Computed values

formula & symmetry & functional & result \\
\hline
Ac2O3 & P-3m1 & r2SCAN meta-GGA & unit-cell volume (Z = 1) 91.70 Å³ \\
ZrO2 & P4_2/nmc & SevenNet-0 (machine-learned potential) & unit-cell volume (6 atoms) 70.51 Å³; volume per atom 11.75 Å³ \\